Computed values

crystal & symmetry & system & theory & result \\
\hline
hexagonal AuInSn & P6$_3$mc & neutral V$_\text{In}$, 24-site supercell & PBEsol & mean density of states in a window of roughly ±0.4 eV centred on E$_F$ 0.407 states/eV per atom \\
W4GeSi7 & P4mm & Ga substituting for Si (site 4 of 5), 1 in 28 & PBEsol & mean density of states in a window of roughly ±0.4 eV centred on E$_F$ 0.175 states/eV per atom \\
Nb3S4 & P63/m & Gd substituting for Nb, 1 in 12 & BEEF-vdW & mean density of states in a window of roughly ±0.4 eV centred on E$_F$ 0.391 states/eV per atom; near-E$_F$ spin polarization -0.77 %; net spin magnetisation per cell 6.898 μB; largest local spin magnetic moment μ$_{spin}$ 6.717 μB \\
monoclinic Y$_4$BiAs$_2$Se & P2/m & neutral V$_\text{As}$ (site 2 of 2), 32-site supercell & PBEsol & mean density of states in a window of roughly ±0.4 eV centred on E$_F$ 0.313 states/eV per atom \\
tetragonal Zr$_3$Al$_2$ & P4$_2$/mnm & - & vdW-DF2 & mean density of states in a window of roughly ±0.4 eV centred on E$_F$ 1.055 states/eV per atom \\
Pt4TeS3Se4 & Cm & - & r2SCAN+D3(BJ) & mean density of states in a window of roughly ±0.4 eV centred on E$_F$ 0.173 states/eV per atom; highest zone-center phonon frequency of the computed cell 329.5 cm-1; energy of mixing ΔE$_{mix}$ (reference states: PtSSe and PtTeSe, both in space group P2/m) 12.53 meV atom⁻¹ \\
MgRh4ZnGa2 & P4/mmm & - & r2SCAN & mean density of states in a window of roughly ±0.4 eV centred on E$_F$ 0.285 states/eV per atom \\
Fe3Ge & Pm-3m & Si substituting for Fe, 1 in 24 & PBEsol & mean density of states in a window of roughly ±0.4 eV centred on E$_F$ 0.944 states/eV per atom; near-E$_F$ spin polarization -37.11 %; net spin magnetisation per cell 42.63 μB; largest local spin magnetic moment μ$_{spin}$ 2.522 μB \\
trigonal Cu$_2$Al$_3$ & P$\bar{3}$m1 & Zr$_\text{Cu}$, 1 of 18 replaced & PBEsol & mean density of states in a window of roughly ±0.4 eV centred on E$_F$ 0.317 states/eV per atom \\
hexagonal Pt$_3$B & P6$_3$22 & - & HSE12 & mean density of states in a window of roughly ±0.4 eV centred on E$_F$ 0.224 states/eV per atom \\
orthorhombic Ta$_2$W$_5$Mo & Pbam & neutral V$_\text{Ta}$, 32-site supercell & rev-vdW-DF2 & mean density of states in a window of roughly ±0.4 eV centred on E$_F$ 0.578 states/eV per atom \\
monoclinic GeSi$_3$C & Cm & neutral V$_\text{Ge}$ (next to 3 C and 1 Si), 40-site supercell & OFR2 & mean density of states in a window of roughly ±0.4 eV centred on E$_F$ 0.176 states/eV per atom \\